First-principles data

r2SCAN predicts that hexagonal La3RhIrPtSn3 (No. 174) has a real part of the dielectric constant at a wavelength of 633 nm of 4.3 and an imaginary part of the dielectric function at 633 nm of 21. r2SCAN predicts that Ti3Ru (Immm) has a real part of the dielectric constant at a wavelength of 633 nm of 3.5 and an imaginary part of the dielectric function at 633 nm of 29. r2SCAN predicts that ZrInGa2 (P4/mmm) has a real part of the dielectric constant at a wavelength of 633 nm of -5.5 and an imaginary part of the dielectric function at 633 nm of 20. r2SCAN predicts that rhombohedral Y4Rh2Cu (No. 166) has a real part of the dielectric constant at a wavelength of 633 nm of -4.8 and an imaginary part of the dielectric function at 633 nm of 13. r2SCAN gives monoclinic La2GaSi2 (No. 12) a real part of the dielectric constant at a wavelength of 633 nm of 4.4 and an imaginary part of the dielectric function at 633 nm of 19. r2SCAN predicts that BaZn2Ga2 (I4/mmm) has a real part of the dielectric constant at a wavelength of 633 nm of 6.7 and an imaginary part of the dielectric function at 633 nm of 17. r2SCAN gives rhombohedral Y2SeS (No. 166) a real part of the dielectric constant at a wavelength of 633 nm of -8.0 and an imaginary part of the dielectric function at 633 nm of 6.7. r2SCAN gives orthorhombic CaNiAl4 (No. 63) a real part of the dielectric constant at a wavelength of 633 nm of -5.7 and an imaginary part of the dielectric function at 633 nm of 23. r2SCAN gives B2 CoGa (Pm-3m) a real part of the dielectric constant at a wavelength of 633 nm of 2.0 and an imaginary part of the dielectric function at 633 nm of 17. r2SCAN gives orthorhombic La6Zn5Sn (No. 65) a real part of the dielectric constant at a wavelength of 633 nm of -5.1 and an imaginary part of the dielectric function at 633 nm of 22. r2SCAN gives SrMgIn11 (C2/m) a real part of the dielectric constant at a wavelength of 633 nm of -34 and an imaginary part of the dielectric function at 633 nm of 24. r2SCAN gives monoclinic LaGa2Al (No. 12) a real part of the dielectric constant at a wavelength of 633 nm of 4.1 and an imaginary part of the dielectric function at 633 nm of 27.